Calculated properties

AuGaTe2 (gold gallium telluride) [Ibam, no. 72] was studied in r2SCAN+rVV10, where its energy above hull (E_hull) equals 3 meV per atom, its E_coh equals 3.22 eV atom⁻¹, its density of states at the Fermi level equals 0.006 per eV per atom, its bare electronic specific heat coefficient γ equals 0.056 mJ/(mol K²), its ρ equals 7.56 g/cm3 and its formation energy E_f calculated with spin–orbit coupling (SOC) equals -0.235 eV atom⁻¹.

Within r2SCAN, ScNiAu2 [I-4m2] is found to have an energy above hull (E_hull) of 113 meV per atom, an E_coh of 4.42 eV atom⁻¹, a density of states at the Fermi level of 0.32 per eV per atom, a bare electronic specific heat coefficient γ of 3.00 mJ/(mol K²), a ρ of 12.92 g/cm3 and a formation energy E_f calculated with spin–orbit coupling (SOC) of -0.568 eV atom⁻¹.

Ti2MnIr2AgGa2 [P-4m2, no. 115] was studied in r2SCAN, where its energy above hull (E_hull) equals 130 meV per atom, its E_coh equals 4.95 eV atom⁻¹, its density of states at the Fermi level equals 0.50 per eV per atom, its bare electronic specific heat coefficient γ equals 9.44 mJ/(mol K²), its ρ equals 11.02 g/cm3 and its formation energy E_f calculated with spin–orbit coupling (SOC) equals -0.518 eV atom⁻¹.

Within r2SCAN, the Sc-Ru-Cu compound Sc4RuCu [P4/mmm, no. 123] is found to have an energy above hull (E_hull) of 46 meV per atom, an E_coh of 4.69 eV atom⁻¹, a density of states at the Fermi level of 0.58 per eV per atom, a bare electronic specific heat coefficient γ of 8.16 mJ/(mol K²) and a ρ of 4.77 g/cm3.

Mg2Ir2Ge (magnesium iridium germanide) [C2/c, no. 15] was studied in r2SCAN, where its energy above hull (E_hull) equals 5 meV per atom, its E_coh equals 4.78 eV atom⁻¹, its density of states at the Fermi level equals 0.15 per eV per atom, its bare electronic specific heat coefficient γ equals 1.80 mJ/(mol K²), its ρ equals 9.53 g/cm3 and its formation energy E_f calculated with spin–orbit coupling (SOC) equals -0.458 eV atom⁻¹.

the Ti-Fe-Pd compound Ti5Fe4Pd [P4/mmm, no. 123] was studied in r2SCAN, where its energy above hull (E_hull) equals 9 meV per atom, its E_coh equals 4.90 eV atom⁻¹, its density of states at the Fermi level equals 0.66 per eV per atom, its bare electronic specific heat coefficient γ equals 15.5 mJ/(mol K²) and its ρ equals 6.83 g/cm3.

Within r2SCAN, the Sr-Rh-Zn compound SrRhZn2 [Cmcm, no. 63] is found to have an energy above hull (E_hull) of 8 meV per atom, an E_coh of 2.95 eV atom⁻¹, a density of states at the Fermi level of 0.47 per eV per atom, a bare electronic specific heat coefficient γ of 4.44 mJ/(mol K²) and a ρ of 6.30 g/cm3.

Ba2CuAu3Ge4 (barium copper gold germanide) [P-4m2, no. 115] was studied in r2SCAN, where its energy above hull (E_hull) equals 35 meV per atom, its E_coh equals 3.85 eV atom⁻¹, its density of states at the Fermi level equals 0.40 per eV per atom, its bare electronic specific heat coefficient γ equals 9.4 mJ/(mol K²), its ρ equals 9.15 g/cm3 and its formation energy E_f calculated with spin–orbit coupling (SOC) equals -0.485 eV atom⁻¹.

the Hf-Rh-Cu compound Hf3Rh4Cu [Pmmm, no. 47] was studied in r2SCAN, where its energy above hull (E_hull) equals 0.0 meV per atom, its E_coh equals 6.44 eV atom⁻¹, its density of states at the Fermi level equals 0.28 per eV per atom, its bare electronic specific heat coefficient γ equals 5.20 mJ/(mol K²), its ρ equals 13.14 g/cm3 and its formation energy E_f calculated with spin–orbit coupling (SOC) equals -0.849 eV atom⁻¹.

YPtGe (yttrium platinum germanide) [Imm2, no. 44] was studied in r2SCAN, where its energy above hull (E_hull) equals 0.0 meV per atom, its E_coh equals 5.80 eV atom⁻¹, its density of states at the Fermi level equals 0.30 per eV per atom, its bare electronic specific heat coefficient γ equals 2.16 mJ/(mol K²), its ρ equals 10.17 g/cm3 and its formation energy E_f calculated with spin–orbit coupling (SOC) equals -1.223 eV atom⁻¹.

Within r2SCAN, the Pa-Cr-Al compound PaCrAl [C2/m, no. 12] is found to have an energy above hull (E_hull) of 106 meV per atom, an E_coh of 4.57 eV atom⁻¹, a density of states at the Fermi level of 0.84 per eV per atom, a bare electronic specific heat coefficient γ of 5.94 mJ/(mol K²), a ρ of 9.24 g/cm3 and a formation energy E_f calculated with spin–orbit coupling (SOC) of -0.085 eV atom⁻¹.

VPd12Sb3 (vanadium palladium antimonide) [P4/mmm, no. 123] was studied in r2SCAN, where its energy above hull (E_hull) equals 52 meV per atom, its E_coh equals 4.18 eV atom⁻¹, its density of states at the Fermi level equals 0.34 per eV per atom, its bare electronic specific heat coefficient γ equals 12.8 mJ/(mol K²), its ρ equals 11.06 g/cm3 and its formation energy E_f calculated with spin–orbit coupling (SOC) equals -0.332 eV atom⁻¹.

Zr3BP [Cmcm, no. 63] was studied in r2SCAN, where its energy above hull (E_hull) equals 68 meV per atom, its E_coh equals 6.32 eV atom⁻¹, its density of states at the Fermi level equals 0.63 per eV per atom, its bare electronic specific heat coefficient γ equals 7.40 mJ/(mol K²) and its ρ equals 5.99 g/cm3.

the Y-Ir-In compound Y4IrIn [F-43m, no. 216] was studied in r2SCAN, where its energy above hull (E_hull) equals 7 meV per atom, its E_coh equals 4.99 eV atom⁻¹, its density of states at the Fermi level equals 0.55 per eV per atom, its bare electronic specific heat coefficient γ equals 7.74 mJ/(mol K²), its ρ equals 6.87 g/cm3 and its formation energy E_f calculated with spin–orbit coupling (SOC) equals -0.649 eV atom⁻¹.

Within r2SCAN, the La-Au-Ga compound La2Au3Ga [Imm2, no. 44] is found to have an energy above hull (E_hull) of 66 meV per atom, an E_coh of 4.32 eV atom⁻¹, a density of states at the Fermi level of 0.71 per eV per atom, a bare electronic specific heat coefficient γ of 10.02 mJ/(mol K²), a ρ of 10.44 g/cm3 and a formation energy E_f calculated with spin–orbit coupling (SOC) of -0.853 eV atom⁻¹.

Within r2SCAN+rVV10, CsTl2NpCl8 [P-1] is found to have an energy above hull (E_hull) of 123 meV per atom, an E_coh of 3.46 eV atom⁻¹, a density of states at the Fermi level of 0.25 per eV per atom, a bare electronic specific heat coefficient γ of 7.2 mJ/(mol K²), a ρ of 4.65 g/cm3 and a formation energy E_f calculated with spin–orbit coupling (SOC) of -1.691 eV atom⁻¹.

Within r2SCAN, LaNiPdGa [R3m] is found to have an energy above hull (E_hull) of 51 meV per atom, an E_coh of 4.54 eV atom⁻¹, a density of states at the Fermi level of 0.63 per eV per atom, a bare electronic specific heat coefficient γ of 5.96 mJ/(mol K²) and a ρ of 7.95 g/cm3.

Within r2SCAN, HfNi15Sb4 (hafnium nickel antimonide) [P4/mmm, no. 123] is found to have an energy above hull (E_hull) of 35 meV per atom, an E_coh of 4.48 eV atom⁻¹, a density of states at the Fermi level of 0.76 per eV per atom, a bare electronic specific heat coefficient γ of 35.6 mJ/(mol K²), a ρ of 10.2 g/cm3 and a formation energy E_f calculated with spin–orbit coupling (SOC) of -0.165 eV atom⁻¹.

Bi2PuO4Cl [P4/mmm] was studied in r2SCAN, where its energy above hull (E_hull) equals 45 meV per atom, its E_coh equals 4.66 eV atom⁻¹, its density of states at the Fermi level equals 0.21 per eV per atom, its bare electronic specific heat coefficient γ equals 3.92 mJ/(mol K²), its ρ equals 9.20 g/cm3 and its formation energy E_f calculated with spin–orbit coupling (SOC) equals -2.002 eV atom⁻¹.

Within r2SCAN, the Ba-Au-Sn compound Ba2Au2Sn3 [Cmcm, no. 63] is found to have an energy above hull (E_hull) of 101 meV per atom, an E_coh of 3.59 eV atom⁻¹, a density of states at the Fermi level of 0.36 per eV per atom, a bare electronic specific heat coefficient γ of 6.02 mJ/(mol K²), a ρ of 8.20 g/cm3 and a formation energy E_f calculated with spin–orbit coupling (SOC) of -0.631 eV atom⁻¹.

Within r2SCAN, Ho2AlSi2 (holmium aluminum silicide) [Immm, no. 71] is found to have an energy above hull (E_hull) of 0.0 meV per atom, a density of states at the Fermi level of 0.44 per eV per atom, a bare electronic specific heat coefficient γ of 5.25 mJ/(mol K²) and a ρ of 6.90 g/cm3.

Ti2Te3 [P21/m] was studied in r2SCAN+rVV10, where its energy above hull (E_hull) equals 0.0 meV per atom, its E_coh equals 4.34 eV atom⁻¹, its density of states at the Fermi level equals 0.44 per eV per atom, its bare electronic specific heat coefficient γ equals 5.20 mJ/(mol K²), its ρ equals 6.21 g/cm3 and its formation energy E_f calculated with spin–orbit coupling (SOC) equals -0.863 eV atom⁻¹.

Within r2SCAN, the Ta-V-W compound Ta4VW5 [P4/mmm, no. 123] is found to have an energy above hull (E_hull) of 50 meV per atom, an E_coh of 7.71 eV atom⁻¹, a density of states at the Fermi level of 0.77 per eV per atom, a bare electronic specific heat coefficient γ of 18.3 mJ/(mol K²), a ρ of 17.19 g/cm3 and a formation energy E_f calculated with spin–orbit coupling (SOC) of -0.073 eV atom⁻¹.

Ta15Nb [Cmmm] was studied in r2SCAN, where its energy above hull (E_hull) equals 9 meV per atom, its E_coh equals 7.86 eV atom⁻¹, its density of states at the Fermi level equals 1.27 per eV per atom, its bare electronic specific heat coefficient γ equals 48.0 mJ/(mol K²), its ρ equals 16.14 g/cm3 and its formation energy E_f calculated with spin–orbit coupling (SOC) equals -0.001 eV atom⁻¹.